Task: estimate the HSE06 hybrid DFT result for AcGaSe3 (C2/m).
Answer: calculated least direct gap 2.29 eV, calculated band gap with spin-orbit coupling 2.10 eV and calculated least direct gap with spin-orbit coupling 2.10 eV

Task: estimate the r2SCAN+rVV10 result for C8H6BrN3S (P21/c).
Answer: calculated least direct gap 2.88 eV